Computed values

rubidium potassium iron fluoride Rb<sub>2</sub>KFeF<sub>6</sub> [Fm-3m], start: HSE06 | G₀W₀@HSE06 | band gap by G0W0 from HSE06: 8.48 eV | least direct gap within one spin by G0W0 from HSE06: 9.79 eV | splitting of the conduction edge between the spins by G0W0 from HSE06: 1.14 eV | splitting of the valence edge between the spins by G0W0 from HSE06: 1.50 eV
Ge1 Mn2 O6 Ru1 [R3], start: HSE06 | G₀W₀@HSE06 | band gap by G0W0 from HSE06: 1.48 eV | least direct gap within one spin by G0W0 from HSE06: 1.48 eV | splitting of the conduction edge between the spins by G0W0 from HSE06: 2.34 eV | splitting of the valence edge between the spins by G0W0 from HSE06: 0.99 eV
copper chromium fluoride CuCrF<sub>6</sub> [R-3], start: HSE06 | G₀W₀@HSE06 | band gap by G0W0 from HSE06: 2.17 eV | least direct gap within one spin by G0W0 from HSE06: 2.20 eV | splitting of the conduction edge between the spins by G0W0 from HSE06: 4.33 eV | splitting of the valence edge between the spins by G0W0 from HSE06: 2.72 eV